{"formula": "cubic Laves phase LuAl2", "xc": "DFT (PBE)", "volume of the conventional unit cell [Å³]": 464.9, "number of atoms in the cell": 24, "volume per atom [Å³]": 19.37}
{"formula": "ScCr5", "sg": "C2/m", "xc": "DFT (r2SCAN)", "volume of the conventional unit cell [Å³]": 152.3, "number of formula units Z": 2}
{"formula": "Ag2Ta4O11", "sg": "R-3c", "xc": "MACE-MPA-0 (machine-learned potential)", "volume of the conventional unit cell (hexagonal axes, 102 atoms) [Å³]": 1274}
{"formula": "Ba2ZrTiO6", "sg": "Fm-3m", "xc": "PET-MAD-S 1.6 (machine-learned potential)", "volume of the conventional unit cell (40 atoms) [Å³]": 549.1}
{"formula": "InAlO3", "sg": "R32", "xc": "DFT (PBEsol)", "volume of the conventional unit cell (hexagonal axes) [Å³]": 316.8, "number of atoms in the cell": 30}
{"formula": "Ti2TaIr", "sg": "P42/mmc", "xc": "PET-MAD-S 1.6 (machine-learned potential)", "volume of the conventional unit cell [Å³]": 129.3, "number of formula units Z": 2}
{"formula": "PbCdBr2I2", "sg": "C2/m", "xc": "r2SCAN+rVV10", "volume of the conventional unit cell (Z = 2) [Å³]": 428.4}
{"formula": "Ta2Al", "sg": "Cmcm", "xc": "r2SCAN+D3(BJ)", "volume of the conventional unit cell [Å³]": 203.5, "number of formula units Z": 4}
{"formula": "Bi2Sb4S3Te6", "sg": "Cm", "xc": "rVV10", "volume of the conventional unit cell (Z = 2) [Å³]": 956.2}
{"formula": "SiSn", "sg": "P-3m1", "xc": "GFN1-xTB (tight binding)", "volume of the conventional unit cell (4 atoms) [Å³]": 105.4, "volume per atom [Å³]": 26.36}
{"formula": "RbYbI3", "sg": "Pnma", "xc": "DFT (PBE)", "volume of the conventional unit cell [Å³]": 877.8, "number of formula units Z": 4}
{"formula": "Zr4BeN2", "sg": "Cmcm", "xc": "DFT (r2SCAN)", "volume of the conventional unit cell [Å³]": 418.9, "number of atoms in the cell": 28, "volume per atom [Å³]": 14.96}
{"formula": "SrLaCu2Ge12", "sg": "I4/mmm", "xc": "PET-OMat-S (machine-learned potential)", "volume of the conventional unit cell [Å³]": 671.1, "number of atoms in the cell": 32}
{"formula": "NbSeSBr2", "sg": "C2/m", "xc": "PBE+D3(BJ)", "volume of the conventional unit cell (Z = 4) [Å³]": 483.8, "volume per atom [Å³]": 24.19}
{"formula": "SnSiGe2", "sg": "C2/m", "xc": "r2SCAN+rVV10", "volume of the conventional unit cell [Å³]": 393.3, "number of formula units Z": 4}
{"formula": "Sr3Sc4O9", "sg": "R3", "xc": "DFT (r2SCAN)", "volume of the conventional unit cell (hexagonal axes) [Å³]": 657.1, "number of formula units Z": 3, "volume per atom [Å³]": 13.69}